Calculated properties

formula; symmetry; functional; edge wavenumber ratio ν_high/ν_low for the first gap in the r2SCAN lattice vibration spectrum (1 in the absence of a gap); E_ZPE (r2SCAN) [meV atom⁻¹]; r2SCAN vibrational entropy at 298 K [J/(mol K)]
cesium telluride (Cs₂Te₂); Pbam; r2SCAN, harmonic; 1.82; 11.9; 230.4